Simulation summary

[DFT-r2SCAN] LaBS3 (Pna21): root-mean-square displacement of La along one axis at 298 K = 0.096 Å, root-mean-square displacement of B along one axis at 298 K = 0.102 Å, root-mean-square displacement of S along one axis at 298 K = 0.106 Å
[DFT-HSE06] MnCl6F2 (C2/m): calculated bandgap = 0.00 eV
[r²SCAN+rVV10] SrAg2Sb2 (I4/mmm): DOS at the Fermi level (SOC included) = 0.43 per eV per atom
[r²SCAN+rVV10] Cs4PaO5 (I4): magnetic moment = 0.10 Bohr magnetons per atom
[r²SCAN+rVV10] CaAs2P (P-1): magnetic moment = 0.00 Bohr magnetons per atom
[DFT-r2SCAN] LaYMo2N6 (Pbcn): D_calc = 5.40 g/cm3, signed distance to the hull of all other phases (positive above) = -18 meV per atom, cohesive energy = 5.93 eV per atom
[r²SCAN+SOC] InAlF4 (C2/c), holes: maximum power factor divided by relaxation time at room temperature = 9.7 ×10¹⁰ W/(m K² s), maximum power factor divided by relaxation time at 600 K = 18 ×10¹⁰ W/(m K² s), maximum power factor divided by relaxation time at 900 K = 25 ×10¹⁰ W/(m K² s)
[PET-OMAD-S (machine-learned potential)] CaZn2GaAl (I-4m2): elastic constant C44 = 43.70 GPa, νH = 0.252, polycrystalline longitudinal elastic wave velocity vl = 4.787 km s⁻¹, S-wave velocity of the polycrystalline material = 2.756 km s⁻¹, Debye temperature ΘD from the average sound velocity = 345.0 K
[r²SCAN+rVV10, from the Fermi surface] TiS (P63/mmc): ⟨ωp⟩ = 3.29 eV
[r²SCAN+rVV10] Cs2Pt3S4 (Fmmm), calculated at 300 K: median vg (heat carriers, highest-κ direction) = 1.3 km s⁻¹, median τph (heat carriers, highest-κ direction) = 11 ps
[DFT-PBEsol] BaNb2O6 (barium metaniobate) (Pbam): bulk modulus B0 = 126 GPa
[r²SCAN+rVV10] NaAg2NpCl8 (P-1): Ag atomic magnetic moment μ(Ag) = -0.19 μ_B, Np atomic magnetic moment μ(Np) = 2.76 μ_B
[r²SCAN+SOC] Ba2AlTe4 (P21/m), electron carriers (remark: The undoped crystal's own electrons and holes change the coefficient by 10 μV/K or more up to 10²¹ per cm³ at 300 K, up to 10²¹ at 600 K and up to 10²¹ at 900 K, and the second set's often at heavier doping and lower temperature too. Those values, of which some even have their sign reversed, hang on the overlap, and on giving electrons and holes the same relaxation time. r2SCAN can close a real gap. HSE06 gives these bands no gap): thermoelectric power (TEP) at room temperature with doping of 1e+18 per cubic centimetre = -12 uV/K, thermoelectric power (TEP) at room temperature with doping of 1e+19 per cubic centimetre = -12 uV/K, thermoelectric power (TEP) at room temperature with doping of 1e+20 per cubic centimetre = 12 uV/K, thermoelectric power (TEP) at room temperature with doping of 1e+21 per cubic centimetre = 2 uV/K
[DFT-r2SCAN] La2AgSn (P4/mmm): first-neighbor distance r(La–Ag) = 3.38 Å, first-neighbor distance r(La–Sn) = 3.38 Å
[vdW-DF-cx] SrCaS2 (R-3m): minimum optical phonon frequency ω_min at the Γ point (imaginary modes negative) = 133.0 cm^-1
[DFT-r2SCAN] CaNiIn4 (Cmcm): free-carrier plasma energy without interband screening = 5.12 eV, lowest principal unscreened plasma frequency = 4.23 eV, lowest plasmon frequency = 11.77 eV, LSPR quality factor −ε′/ε″ (λ = 633 nm) = 0.49, solar energy absorption of an opaque layer = 32 %, T_vis of a 10 nm film = 21 %
[r²SCAN+rVV10] NaLi2Sr8Cu2Si4I2Cl3 (R-3m): modulus of rigidity (G) = 25 GPa, elastic modulus (E) = 59 GPa
[DFT-HSE06] TlPuBr5 (C2/c): calculated smallest direct band-gap energy Eg,dir = 1.71 eV
[r²SCAN+rVV10] glassy Ge0.25Se0.46S0.29 (remark: a learned potential made the glass; this method failed its lab check; its conductivities tend to be low): thermal conductivity (Allen-Feldman, 300 K) = 0.139 W m⁻¹ K⁻¹, thermal diffusivity a (T = 300 K) = 0.110 mm²/s
[DFT-r2SCAN] CaLa2Mg3 (P4/mmm): bulk modulus B0 = 31 GPa
[rVV10] Hf3TeSe5 (P31m): E_form = -1.18 eV per atom
[MACE-MPA-0 (machine-learned potential)] Sr3TiAl2O9 (P-3m1): E_form = -2.95 eV per atom
[B3LYP] pyrite-type manganese ditelluride (Pa-3): E_form = -0.47 eV per atom; vs observed: formation enthalpy = -30 kcal/mol, or -0.434 eV/atom (298 K)
[r²SCAN+U+rVV10] RbMoBr3Cl3 (Cm): mean atomic volume = 31.7 Å^3/atom